DFT results

tetragonal Zr2TaMo in No. 99 by r²SCAN -> energy above hull 108 meV/atom, cohesive energy 6.23 eV/atom, states at Fermi level 1.20 per eV per atom, unenhanced Sommerfeld coefficient 11.32 mJ/(mol K²), density 9.65 g/cm³, formation energy with spin-orbit coupling 0.007 eV/atom
hexagonal ordered Hf0.75Ti0.25P in No. 187 by PBEsol+DMFT -> electronic heat capacity coefficient γ 1.494 mJ/(mol K²)
pure Cu2Sb by r²SCAN -> volume change on forming from the elements -11.1 %, heat of formation 8.58 kJ/mol, energy above competing phases 8.7 kJ/mol
NiGeTe in P21/c by r²SCAN -> energy above hull 33 meV/atom, cohesive energy 3.77 eV/atom, states at Fermi level 0.23 per eV per atom, unenhanced Sommerfeld coefficient 1.62 mJ/(mol K²), density 7.52 g/cm³, formation energy with spin-orbit coupling -0.170 eV/atom